Calculated properties

| Compound | Space group | Case | Functional | Remark | Result |
|---|---|---|---|---|---|
| Li2TlPO4 | #121 | [100] axis strained by -1.5%, remaining dimensions unchanged | LDA+SOC | without LO-TO splitting | highest phonon wavenumber at q = 0 (without LO–TO splitting) 992 1/cm |
| Ni3Sn-type GdAl3 | - | (10-11) face | r2SCAN meta-GGA | - | surface formation energy 1.38 J m⁻² |